Compound; Space group; Case; Functional; Result
NiAs-type IrSb; -; under uniaxial strain of +2.4% in the [11̄00] direction; MACE-MPA-0 (machine-learned potential); lowest optical phonon at the zone centre (negative if imaginary) 70.81 cm⁻¹
trigonal TaCrC; No. 156; (112̄0) biaxial strain, ε_∥ = +1.5%, ε_⊥ = 0; PBEsol; lowest optical phonon at the zone centre (negative if imaginary) 192.4 cm⁻¹
trigonal ordered Zr₀.₅Ti₀.₅SeTe; No. 156; under uniaxial strain of -0.5% in the [112̄0] direction; rVV10; lowest optical phonon at the zone centre (negative if imaginary) 23.85 cm⁻¹
tetragonal ordered Ba₀.₅Sr₀.₅In₀.₂₅Ga₀.₇₅Al; No. 107; sheared by +3% between the [110] and [001] axes; PBEsol; lowest optical phonon at the zone centre (negative if imaginary) 63.78 cm⁻¹
RbMg4Sb3; P4/mmm; -; PBEsol; lowest optical phonon at the zone centre (negative if imaginary) 40.93 cm⁻¹
cubic Ta₂MoIr; No. 225; -; PBEsol; lowest optical phonon at the zone centre (negative if imaginary) 136.0 cm⁻¹
monoclinic RbAuSeO₂; No. 15; -; r²SCAN; "lowest optical phonon at the zone centre (negative if imaginary) 22.85 cm⁻¹; mean electronic relative permittivity 3.776; long-wavelength refractive index (mean over directions) 1.943"
tetragonal Rb₂MgCl₂Br₂; No. 139; -; HSE06; lowest optical phonon at the zone centre (negative if imaginary) 48.35 cm⁻¹
Nb6CuP2; P-62m; -; PBEsol; lowest optical phonon at the zone centre (negative if imaginary) -70.68 cm⁻¹
monoclinic YCuAl; No. 12; -; PBEsol; "lowest optical phonon at the zone centre (negative if imaginary) 104.9 cm⁻¹; electron-phonon coupling constant λ 0.467; electrons' mean free path at 300 K 4.365 nm"
tetragonal NbWRu₆Si₄; No. 139; at 2 GPa; PBEsol; lowest optical phonon at the zone centre (negative if imaginary) 72.10 cm⁻¹
rhombohedral BaAuZn₂; No. 166; -; PET-OMAD-S (machine-learned potential); lowest optical phonon at the zone centre (negative if imaginary) 27.49 cm⁻¹
tetragonal NaIn₃As₂Te₂; No. 115; -; PET-OMat-S (machine-learned potential); lowest optical phonon at the zone centre (negative if imaginary) 26.13 cm⁻¹
tetragonal Ti₄RuCu; No. 123; -; PET-OMat-S (machine-learned potential); lowest optical phonon at the zone centre (negative if imaginary) 103.4 cm⁻¹
Sr4PbTe5; I4/mmm; -; r²SCAN; "lowest optical phonon at the zone centre (negative if imaginary) -28.97 cm⁻¹; mean electronic relative permittivity 7.492; long-wavelength refractive index (mean over directions) 2.737"
trigonal Sn₂GePb₉; No. 156; -; LDA; lowest optical phonon at the zone centre (negative if imaginary) 12.87 cm⁻¹
hexagonal SnFe₃Ge₂; No. 191; under uniaxial strain of -1% in the [112̄0] direction; SevenNet-l3i5 (machine-learned potential); lowest optical phonon at the zone centre (negative if imaginary) 45.97 cm⁻¹
monoclinic FeCo₃Pd₂; No. 10; fixed FeCo₃Ni₂ cell; PET-OMat-S (machine-learned potential); lowest optical phonon at the zone centre (negative if imaginary) 115.9 cm⁻¹
trigonal Ta₂NbV₃C₃; No. 156; -; PET-OMat-S (machine-learned potential); lowest optical phonon at the zone centre (negative if imaginary) 47.34 cm⁻¹
monoclinic ordered Cd₀.₂₅Hg₀.₂₅Zn₀.₅Te; No. 8; under uniaxial strain of +2% in the [100] direction; r²SCAN; lowest optical phonon at the zone centre (negative if imaginary) 25.36 cm⁻¹
tetragonal ordered InAs₀.₈Sb₀.₂; No. 82; -; WC; lowest optical phonon at the zone centre (negative if imaginary) 52.49 cm⁻¹
monoclinic ordered BCl₁.₅I₁.₅; No. 6; at 4.5 GPa; PET-OMat-S+D3(BJ) (machine-learned potential); lowest optical phonon at the zone centre (negative if imaginary) 45.12 cm⁻¹
cubic PdGaSn; No. 216; fixed PdAlSn cell; PET-OMAD-S (machine-learned potential); lowest optical phonon at the zone centre (negative if imaginary) 139.0 cm⁻¹
orthorhombic TaW₂CN₂; No. 38; -; PBEsol; "lowest optical phonon at the zone centre (negative if imaginary) 126.1 cm⁻¹; electron-phonon coupling constant λ 0.591; electrons' mean free path at 300 K 4.991 nm"